Calculated properties

Within r²SCAN+rVV10, Mo3Sb4Te3 (space group Im-3m) is found to have a net magnetic moment μ of 0.1 Bohr magnetons per atom.
Within GGA-PBEsol, Fe2CoNiB4 (space group Pm, no. 6) (Amm2-ordered) (remark: doubtful: it relaxed to a cell whose proportions differ from the given one's by over 8%) is found to have a net magnetic moment μ of 0.2 Bohr magnetons per atom.
MgTiZn4 (space group Pmmm) was studied in r²SCAN, where its net magnetic moment μ equals 0.0 Bohr magnetons per atom.
Within r²SCAN, Ca4Y2Mn3Al9 (space group P-3m1, no. 164) (remark: the magnetic order is undecided) is found to have a net magnetic moment μ of 0.2 Bohr magnetons per atom.
Within r²SCAN, Ca2Fe2Si2N (space group C2/m) is found to have a net magnetic moment μ of 0.0 Bohr magnetons per atom.
Nd2RhAg (space group P21/m) was studied in r²SCAN (remark: 4f moments left out), where its net magnetic moment μ equals 0.0 Bohr magnetons per atom.
VOSe (space group C2/m, no. 12) was studied in r²SCAN+rVV10 (remark: the magnetic order is undecided), where its net magnetic moment μ equals 0.3 Bohr magnetons per atom.
Within r²SCAN, Y7Al (space group Fm-3m) is found to have a net magnetic moment μ of 0.0 Bohr magnetons per atom.
Within rev-vdW-DF2, Pa3C (space group Immm, no. 71) is found to have a net magnetic moment μ of 0.0 Bohr magnetons per atom.
La4MnOS6 (space group P6_3mc, no. 186) was studied in r²SCAN, where its net magnetic moment μ equals 0.0 Bohr magnetons per atom.
MnPt2Te6 (space group C2/m) was studied in r²SCAN+rVV10, where its net magnetic moment μ equals 0.4 Bohr magnetons per atom.
VRh5Zn2 (space group I4/mmm) was studied in r²SCAN, where its net magnetic moment μ equals 0.0 Bohr magnetons per atom.